DFT-r2SCAN predicts that La$_{5}$Cu$_{2}$Au$_{3}$Al$_{15}$ [I4mm] has a width of hyperbolic range of 0.00 eV and a mean interband ε2 from 800 to 2500 nm of 37.
DFT-r2SCAN gives La$_{2}$GeSi$_{3}$ [Fmmm] a width of hyperbolic range of 0.00 eV and a mean interband ε2 from 800 to 2500 nm of 40.
DFT-r2SCAN predicts that YPd$_{3}$Zn$_{2}$ [P6/mmm] has a width of hyperbolic range of 0.00 eV and a mean interband ε2 from 800 to 2500 nm of 35.
DFT-r2SCAN predicts that CaScGa2 [Amm2] has a width of hyperbolic range of 0.10 eV and a mean interband ε2 from 800 to 2500 nm of 25.
DFT-r2SCAN gives Y$_{5}$Ir$_{4}$Au [P4/mmm] a width of hyperbolic range of 0.00 eV and a mean interband ε2 from 800 to 2500 nm of 48.
DFT-r2SCAN gives YAu$_{3}$Si$_{2}$ [C2/m] a width of hyperbolic range of 0.00 eV and a mean interband ε2 from 800 to 2500 nm of 36.
DFT-r2SCAN gives SrPd$_{2}$GaAl [P4/nmm] a width of hyperbolic range of 0.00 eV and a mean interband ε2 from 800 to 2500 nm of 45.
DFT-r2SCAN gives Ca2Pd3ZnSn4 [P-4m2] a width of hyperbolic range of 0.00 eV and a mean interband ε2 from 800 to 2500 nm of 28.
DFT-r2SCAN gives Mg$_{3}$Pt$_{4}$Ga$_{4}$ [Immm] a width of hyperbolic range of 0.00 eV and a mean interband ε2 from 800 to 2500 nm of 50.
DFT-r2SCAN predicts that Sr$_{2}$Au$_{4}$InSn$_{3}$ [P$\bar{4}$m2] has a width of hyperbolic range of 0.00 eV and a mean interband ε2 from 800 to 2500 nm of 25.
DFT-r2SCAN predicts that Sc$_{8}$Ge$_{3}$PTe$_{4}$ [R$\bar{3}$m] has a width of hyperbolic range of 0.00 eV and a mean interband ε2 from 800 to 2500 nm of 8.6.
DFT-r2SCAN gives Sr$_{2}$Pd$_{4}$Bi$_{3}$As [P$\bar{4}$m2] a width of hyperbolic range of 0.00 eV and a mean interband ε2 from 800 to 2500 nm of 38.
DFT-r2SCAN predicts that Ca$_{2}$Pd$_{2}$Cu [C2/c] has a width of hyperbolic range of 0.00 eV and a mean interband ε2 from 800 to 2500 nm of 28.
DFT-r2SCAN gives Au3In2Bi [Cmcm] a width of hyperbolic range of 0.00 eV and a mean interband ε2 from 800 to 2500 nm of 61.
DFT-r2SCAN gives Ag$_{8}$Zn$_{3}$Al$_{2}$ [C2/m] a width of hyperbolic range of 0.00 eV and a mean interband ε2 from 800 to 2500 nm of 51.
r2SCAN+rVV10 gives beta-PdBi$_{2}$ a width of hyperbolic range of 0.00 eV and a mean interband ε2 from 800 to 2500 nm of 21.